Computed values

1. Ba₂Pt₆ZnAs (C2/m, #12): DFT-r2SCAN volume of the conventional unit cell (20 atoms) 438.6 Å³
2. LiAgGeO₃ (P2₁2₁2₁, #19): DFT-HSE06 cell volume V (Z = 4) 301.9 Å³, volume per atom 12.58 Å³
3. SiGe (P3m1, #156): DFT-r2SCAN volume of the conventional unit cell 213.0 Å³, number of formula units Z 5
4. ordered In₀.₂Ga₀.₂Al₀.₆As (R3m, #160): MACE-MPA-0 (machine-learned potential) unit cell volume (hexagonal axes, 30 atoms) 736.5 Å³
5. BaPO3 (C2/m): DFT-PBEsol (remark: doubtful: it relaxed to a cell whose proportions differ from the given one's by over 8%) volume of the unit cell 258.0 Å³, number of formula units Z 4
6. yttrium fluoroselenide (R-3m, #166): DFT-PBEsol volume of the conventional unit cell (hexagonal axes) 379.8 Å³, number of formula units Z 6, volume per atom 21.10 Å³
7. C15 RbBi₂: DFT-PBE conventional cell volume 914.2 Å³, number of formula units Z 8, volume per atom 38.09 Å³
8. Fr₂SeCl₄ (I4/mmm, #139): r2SCAN+rVV10 unit cell volume (14 atoms) 535.8 Å³, volume per atom 38.27 Å³
9. GeYSbSe4 (I-4m2): PET-OMat-S (machine-learned potential) conventional cell volume (Z = 2) 376.3 Å³, volume per atom 26.88 Å³
10. CdS₂ (P2₁/c, #14): r2SCAN+rVV10 unit cell volume 380.3 Å³, number of formula units Z 6
11. V₅Al (Cmmm, #65): r2SCAN+SOC conventional cell volume 162.9 Å³, number of atoms in the cell 12
12. LiSrPo₃ (Cmcm, #63): DFT-r2SCAN cell volume (Z = 4) 674.2 Å³, volume per atom 33.71 Å³
13. B2 RuTi (Pm-3m, #221): DFT-PBE unit cell volume 29.23 Å³, number of atoms in the cell 2, volume per atom 14.62 Å³
14. CsKFeGeTe₄ (I222, #23): PBE0-1/3 unit-cell volume 573.5 Å³, number of atoms in the cell 16, volume per atom 35.85 Å³
15. Ca₂AgZn₂ (Immm, #71): vdW-DF-cx unit-cell volume (10 atoms) 219.9 Å³, volume per atom 21.99 Å³
16. Lu₂SnTe (I-42d, #122): MACE-MPA-0 (machine-learned potential) cell volume (Z = 4) 640.3 Å³, volume per atom 40.02 Å³
17. LaCuGe (P6₃/mmc, #194): DFT-PBEsol volume of the conventional unit cell 127.3 Å³, number of formula units Z 2, volume per atom 21.22 Å³
18. Mo₂VReTe₈ (Imm2, #44): r2SCAN+rVV10 volume of the conventional unit cell 613.3 Å³, number of formula units Z 2, volume per atom 25.55 Å³
19. CoNi6Al (P4/mmm): DFT-PBEsol volume of the unit cell 85.28 Å³, number of atoms in the cell 8
20. IrSbS (Pca2₁, #29): SevenNet-l3i5 (machine-learned potential) unit-cell volume (12 atoms) 227.9 Å³
21. RhRu6 (C2/m): SG4 unit cell volume (14 atoms) 187.3 Å³, volume per atom 13.38 Å³
22. Mn₂Rh₂S₅ (C2/m, #12): r2SCAN+rVV10 unit cell volume (Z = 16) 2496 Å³
23. BVC₂ (P6₃mc, #186): PET-OMat-S (machine-learned potential) unit cell volume (Z = 2) 72.54 Å³
24. ZrSi₃Ge₄ (Pm, #6): PET-MAD-S 1.6 (machine-learned potential) unit cell volume 155.5 Å³, number of formula units Z 1
25. Heusler Co2NbAl (Fm-3m): DFT-r2SCAN volume of the conventional unit cell 209.1 Å³, number of formula units Z 4
26. YPd₂Ga (Pnma, #62): DFT-r2SCAN volume of the unit cell 291.2 Å³, number of atoms in the cell 16
27. LiMg₂Al₂PTe₄ (C2, #5): DFT-r2SCAN conventional cell volume 583.0 Å³, number of atoms in the cell 20, volume per atom 29.15 Å³
28. Ca₂Rh₂Ag (Immm, #71): r2SCAN+SOC unit cell volume (Z = 2) 210.4 Å³
29. CaMnSn (P-62m, #189): DFT-r2SCAN volume of the conventional unit cell 220.8 Å³, number of formula units Z 3
30. Na₂Sc₂MoO₆ (C2/m, #12): r2SCAN+U unit cell volume (Z = 2) 278.3 Å³, volume per atom 12.65 Å³
31. HfCoNiZn (F-43m, #216): DFT-PBEsol unit cell volume (Z = 4) 211.3 Å³
32. Ag2ZnAl2S5 (Cm): DFT-r2SCAN unit-cell volume (20 atoms) 416.3 Å³